Calculated properties

| crystal | symmetry | method | remark | total spin moment [μB/formula unit] |
|---|---|---|---|---|
| MnCoPt4Ni8 | P-1, No. 2 | GGA-PBEsol | another spin order may be lower | 11.48 |
| Bi2FeAlO6 | P4/mmm, No. 123 | SCAN | another spin order may be lower | 1.0 |
| Rb2MnCl5 | P4/mmm, No. 123 | r²SCAN+U | - | 0.00 |
| SrFeO2F | Ima2 | r²SCAN | - | 0.00 |
| Pb2(BO3)Br | P321, No. 150 | r²SCAN+rVV10 | - | 0.00 |
| Ru4AlGe3 | R3, No. 146 | r²SCAN | - | 0.00 |
| Ag2MgGeS4 | I-42m | r²SCAN | - | 0.00 |
| Ba3BN3 | P4/mmm | r²SCAN+rVV10 | - | 0.00 |
| Be2Al3As3I4 | P-42_1m, No. 113 | r²SCAN+rVV10 | - | 0.00 |
| MnNi5Ga2 | Fmmm, No. 69 | LDA | another spin order may be lower | 3.94 |
| CsAlTi2O6 | P-1, No. 2 | r²SCAN+rVV10 | - | 0.00 |
| IrAlSi | Pnma, No. 62 | r²SCAN | - | 0.00 |